Computed values

## As4Te3Se3 (R3m)
phonons at Γ and the response to a field (r2SCAN+D4) results
effective POP energy: 20 meV